- Cu₂DyTbO₂Se₂ [P4mm]: HSE (remark: 4f levels left out) computed smallest valence-to-conduction band separation at the same k-point 2.41 eV
- CuP4Se3I [Cmce]: HSE computed smallest valence-to-conduction band separation at the same k-point 1.83 eV, computed band gap including spin-orbit coupling 1.77 eV, computed minimum direct band gap with spin-orbit coupling 1.77 eV
- MoKRb₂O₄ [C2]: HSE computed smallest valence-to-conduction band separation at the same k-point 2.06 eV
- SrSeS2 [C2/c]: HSE computed smallest valence-to-conduction band separation at the same k-point 1.67 eV, computed band gap including spin-orbit coupling 1.65 eV